Calculated properties

HSE06 predicts that tetragonal LiCd2GaS4 [I-42m] (-1.5% biaxial strain in the (001) plane) has a lowest ω_opt(Γ) (< 0 if imaginary) of 69.28 cm^-1.

r²SCAN gives orthorhombic YGaAl2N4 [Pmm2] (on the lattice of ScGaAl2N4) a lowest ω_opt(Γ) (< 0 if imaginary) of 123.0 cm^-1, a relative permittivity εr (electronic contribution, averaged over directions) of 5.329 and a n∞ (orientational average) of 2.308.

HSE06 gives tetragonal Y2BiO2 [I4/mmm] (-2.4% biaxial strain in the (100) plane) a lowest ω_opt(Γ) (< 0 if imaginary) of 66.12 cm^-1.

B3PW91 gives cubic BaSiO3 (barium metasilicate) [Pm-3m] (on the lattice of SrSiO3) a lowest ω_opt(Γ) (< 0 if imaginary) of 303.2 cm^-1.

MACE-MPA-0 (machine-learned potential) gives trigonal ordered Zr0.75Hf0.25Al2 [P3m1] a lowest ω_opt(Γ) (< 0 if imaginary) of 90.96 cm^-1.

PBEsol predicts that tetragonal ZrGa2Al [P4/mmm] has a lowest ω_opt(Γ) (< 0 if imaginary) of 120.4 cm^-1, a phonon-limited basal-plane resistivity at 300 K of 12.14 μΩ cm, a phonon resistivity ρph parallel to c at T = 300 K of 13.56 μΩ cm, an electron-phonon coupling constant λ of 0.550 and an electron mean free path at 300 K of 7.525 nm.

MACE-MPA-0 (machine-learned potential) gives triclinic CuAuCdGeS3Te [P1] (at 2 GPa) a lowest ω_opt(Γ) (< 0 if imaginary) of 23.04 cm^-1.

BEEF-vdW predicts that rhombohedral ordered GaP0.2As0.2Sb0.6 [R3m] has a lowest ω_opt(Γ) (< 0 if imaginary) of 27.47 cm^-1.

PET-MAD-S 1.6 (machine-learned potential) predicts that B2 NiAl [Pm-3m] (+2% uniaxial strain along [110], other dimensions held) has a lowest ω_opt(Γ) (< 0 if imaginary) of 279.1 cm^-1.

GFN1-xTB (tight binding) predicts that GeC [P63/mmc] (-3.6% uniaxial strain along [0001]) (remark: doubtful: it relaxed to a cell whose proportions differ from the given one's by over 8%) has a lowest ω_opt(Γ) (< 0 if imaginary) of 21.52 cm^-1.

PET-MAD-S 1.6 (machine-learned potential) predicts that triclinic ordered LiIn0.5Al0.5Se0.5S1.5 [P1] (-1.6% biaxial strain in the (001) plane) has a lowest ω_opt(Γ) (< 0 if imaginary) of 90.92 cm^-1.

MACE-MPA-0 (machine-learned potential) gives PdAgO2 [Pmmm] (+2% biaxial strain in the (001) plane) a lowest ω_opt(Γ) (< 0 if imaginary) of 99.11 cm^-1.